DFT results

| Crystal | Space group | Case | Functional | Remark | Result |
|---|---|---|---|---|---|
| trigonal SiGeS₄ | P-3m1 | SL with (m, n) = (2, 2) | HSE06+D3 | - | density 3.311 g/cm³; mean distance to the nearest neighbour 2.338 Å; lattice constant a 3.323 Å; lattice constant c 24.01 Å; mean distance from Si to its 6 nearest neighbours 2.310 Å; mean distance from Ge to its 6 nearest neighbours 2.367 Å |
| tetragonal IrOCl₃ | P4₂/mnm | - | HSE06 | - | sizes of the largest moments within atomic spheres (Ir) 0.58 μB |
| monoclinic Y₃In₃Al | C2/m | - | r²SCAN | - | electrons per atom (filled shells, Y 4d) 2.0; band centre from the Fermi level (filled shells, Y 4d) -1.61 eV; electrons per atom (filled shells, In 5s) 1.1; band centre from the Fermi level (filled shells, In 5s) -5.85 eV; electrons per atom (filled shells, In 5p) 2.4; band centre from the Fermi level (filled shells, In 5p) -2.18 eV |
| Fm-3m HoAs(100) on P-4m2 InGaP2(001) [zincblende (100)] | - | - | r2SCAN+rVV10 | - | shortest distance across 2.83 Å; interface dipole -0.926 eV |
| tetragonal RaHfN₂ | P4/nmm | - | r²SCAN | - | volume 18.7 Å³ per atom |
| tetragonal Cs₂CaP₄O₁₂ | I-4 | - | r²SCAN | - | volume 16.3 Å³ per atom |
| CaO(100) contacted by Ag₂F(01-11) | - | - | r2SCAN+rVV10 with HSE06 band edges | this method failed a lab check: a barrier's change between two metals on one substrate | electron barrier 3.25 eV; hole barrier 2.06 eV |
| orthorhombic Ba₃MgGe₂ | Ibam | - | r2SCAN with spin–orbit coupling | The undoped crystal's own electrons and holes change the coefficient by 10 μV/K or more up to 10¹⁹ per cm³ at 600 K and up to 10²⁰ at 900 K, and the second set's often at heavier doping and lower temperature too. Those values, of which some even have their sign reversed, hang on the gap, and on giving electrons and holes the same relaxation time. r2SCAN usually makes a gap too narrow. HSE06 gives these bands a gap of 0.46 eV | undoped conductivity over relaxation time (a, 300 K) 0.0084 ×10¹⁸ per Ω m s; undoped conductivity over relaxation time (a, 600 K) 0.42 ×10¹⁸ per Ω m s; undoped conductivity over relaxation time (a, 900 K) 1.9 ×10¹⁸ per Ω m s; undoped conductivity over relaxation time (b, 300 K) 0.0022 ×10¹⁸ per Ω m s; undoped conductivity over relaxation time (b, 600 K) 0.12 ×10¹⁸ per Ω m s; undoped conductivity over relaxation time (b, 900 K) 0.59 ×10¹⁸ per Ω m s |
| P42/mnm SnO2(100) on I4/mmm Ca4Bi2O(001) | - | - | r2SCAN+rVV10 with HSE06 band edges | - | valence offset (film less substrate) -3.52 eV; conduction offset (film less substrate) -1.59 eV |
| amorphous Si₀.₄₂Al₀.₂₃Ba₀.₂₃Sr₀.₁₂O₀.₇₀₅N₀.₅₅₄ | - | - | r2SCAN+rVV10 | a learned potential made the glass | electronic dielectric constant 3.42; static dielectric constant 11.9 |
| In3Sb | Pmmm | - | HSE06 | - | theoretical band gap with spin-orbit coupling 0.00 eV |
| tetragonal SrPdCuAs₂ | P4/nmm | - | r²SCAN | - | mean Bader basin volume (Sr) 18.2 Å³; mean Bader basin volume (Pd) 19.8 Å³; mean Bader basin volume (Cu) 15.1 Å³; mean Bader basin volume (As) 22.1 Å³ |
| tetragonal Sr₂BiF₂ | I4/mmm | - | r²SCAN | - | states at Fermi level with spin-orbit coupling 0.14 per eV per atom |
| monoclinic CaBi₂RuO₆ | C2 | - | r²SCAN | without LO-TO splitting | highest zone-center phonon 641 cm⁻¹ |
| orthorhombic TaPd₂ | Cmcm | under biaxial strain of +0.8% in the (001) plane | LDA | - | density of states within about 0.2 eV of the Fermi level 0.805 states/eV per atom; energy relative to the unstrained cell 2.734 meV/atom; mean in-plane stress, positive in tension 2.588 GPa |
| trigonal BaCa₂S₃ | P-3m1 | - | r2SCAN+rVV10 | - | energy above hull 46 meV/atom; cohesive energy 5.07 eV/atom; density 3.36 g/cm³ |